Computed values

La18.18O63.64Si18.18 glass, Fe-on-Si substitution, mean of the individual site values
functional: hybrid DFT (HSE06)
remark: this method missed its lab check; a learned potential made the glass
ε_vert(-1→-2) − E_VBM: 5.38 eV
vertical (Franck–Condon) -1 → -2 transition level below the CBM: 0.45 eV
ε_vert(-2→-1) − E_VBM: 2.36 eV
vertical (Franck–Condon) -2 → -1 transition level below the CBM: 3.48 eV
ε_vert(-3→-2) − E_VBM: 3.87 eV
vertical (Franck–Condon) -3 → -2 transition level below the CBM: 1.98 eV

Cd4TeSe3 in #25
functional: r2SCAN+rVV10
root mean square displacement (RMSD) of Cd along the crystallographic a axis at 298 K: 0.151 angstrom
RMS atomic displacement (Cd, b axis, 298 K): 0.151 angstrom
rms vibrational amplitude of cadmium in the c direction at 298 K: 0.157 angstrom
root mean square displacement (RMSD) of Te along the crystallographic a axis at 298 K: 0.136 angstrom
RMS atomic displacement (Te, b axis, 298 K): 0.132 angstrom
rms vibrational amplitude of tellurium in the c direction at 298 K: 0.139 angstrom

diamond-cubic Ge in #227, pair made of Sn on a lattice site and As on a lattice site
functional: hybrid DFT (HSE06)
spin magnetic moment in the +1 charge state: 0 Bohr magnetons

manganese vanadium germanide (Mn2VGe) in #225, j: 0.9, double counting: fixed, bands: r2scan, kelvin: 600
functional: r2SCAN+DMFT at 600 K with J = 0.9 eV and a fixed double counting, paramagnetic
DMFT spectral gap in the paramagnetic state: 0.0 eV
largest dynamically screened local magnetic moment along a single axis in the paramagnetic phase (DMFT): 1.11 Bohr magnetons
maximum instantaneous local moment along a single axis (DMFT): 2.39 Bohr magnetons

cesium barium strontium antimonide (Cs2BaSrSb2) in #51, 2/2 superlattice
functional: mBEEF
calculated band gap Eg: 1.78 eV

calcium silver germanide (Ca2AgGe2) in #12
functional: DFT (r2SCAN)
heat of formation: -0.61 eV/atom

MnPd7Sb2As2 in I4/mmm
functional: DFT (r2SCAN)
μ_0M_s: 0.22 T
spin polarization of the density of states at the Fermi level: 9 %

RaP2O6 in #162
functional: DFT-PBEsol
lowest q = 0 optical phonon frequency ν_opt (minus sign if imaginary): 89.54 cm⁻¹
average electronic part of the relative permittivity: 3.335
long-wavelength refractive index n∞ averaged over polarisation directions: 1.826
extraordinary minus ordinary refractive index: 0.007

thallium mercury telluride (Tl2Hg3Te4) in #15
functional: rev-vdW-DF2
length of lattice vector a: 12.787 angstrom
length of lattice vector b: 7.510 angstrom
c-axis length: 13.860 angstrom
unit cell parameter beta: 118.02 °

indium sulfide (In3S4) in #227
functional: DFT (r2SCAN)
highest phonon energy ħω_max: 37 meV

Fe-Co-Ni compound Fe2Co7Ni in #12
functional: DFT (r2SCAN)
local magnetic moment on Fe: 2.92 Bohr magnetons
local magnetic moment on Ni: 0.80 Bohr magnetons

As2Te3O11 in #2
functional: r2SCAN+rVV10
in-plane electron mass: 0.82 mₑ
electron density-of-states effective mass: 1.8 mₑ
effective density of states in the conduction band at 300 K: 6.1e+19 cm⁻³
splitting between the lowest and second-lowest conduction bands: 0.06 eV
mh: 2.4 mₑ
in-plane hole effective mass m*h,∥: 2.0 mₑ

Nd3Ag4Sn4 in Immm
functional: DFT (r2SCAN)
ratio of absorption cross-section to particle volume for a small sphere suspended in water at wavelengths of 400 to 700 nm: 12 μm²/μm³
ratio of absorption cross-section to particle volume for a small sphere suspended in water at wavelengths of 700 to 1350 nm: 4.9 μm²/μm³

Gd2Si2O7 in #12, neutral O vacancy defect (site 1 of 3), supercell size: 33 atoms, reference: pure elements
functional: hybrid DFT (HSE06)
remark: doubtful: it includes the strain energy of another functional's geometry
E_form: 6.00 eV

LiAlN4H8 in #14, O-on-N substitution, 4e site (0.31, 0.24, 0.02)
functional: r2SCAN+rVV10 with HSE06 band edges
remark: further charges may be stable
charge-state transition level (+/-) referenced to the VBM: 3.75 eV
charge-state transition level (+/-) under the CBM: 1.26 eV

tetragonal Cd3P2
functional: DFT (r2SCAN)
energy above the convex hull: 0.0 meV atom⁻¹
cohesive energy (E_coh): 2.15 eV/atom
crystal density: 5.56 g/cm^3
measured: density 5.6 g/cm³ (tetragonal Zn3P2 type, X-ray)

Y-Ir-Ga compound Y4Ir3Ga16 in #123
functional: DFT (r2SCAN)
g(EF): 0.14 per eV per atom

K2LiVCl6 in Fm-3m
functional: r2SCAN+U shifted to the HSE06 gap
refractive index extrapolated to infinite wavelength: 1.74
optical permittivity ε_opt: 3.04
RI at 589 nm: 1.78
Abbe coefficient: 24
direct absorption onset at α = 1 μm⁻¹: 3.02 eV
calculated absorption onset relative to the band gap: 0.11 eV

Na5BrCl4 in #166
functional: DFT (r2SCAN)
calculated band gap Eg: 5.05 eV

strontium calcium bismuth selenide (Sr2Ca2Bi2Se) in #139
functional: HSE06 + SOC
Seebeck coefficient Sa of the undoped material at 300 K: -648 uV/K
Seebeck coefficient Sa of the undoped material at 600 K: -325 uV/K
Seebeck coefficient Sa of the undoped material at 900 K: -205 uV/K

Sr5S4Te in #87
functional: DD-r2SCANH
calculated band gap Eg: 3.91 eV

scandium aluminum oxide (ScAl3O6) in #12
functional: DFT (r2SCAN)
rigidity modulus: 54 GPa
elastic modulus: 138 GPa

C11H18N4O5SZn in #2
functional: hybrid DFT (HSE06)
calculated band gap Eg: 5.42 eV

Sc-Pt-Ga compound Sc3PtGa5 in #189
functional: DFT (r2SCAN)
mean atomic volume: 17.4 Å3/atom